Simulation summary

Within DFT-PBEsol, RhNi3Si8 (#221) (remark: doubtful) is found to have an alloy formation enthalpy from the Fm-3m parent compounds NiSi2 and RhSi2 of -21.96 meV/atom.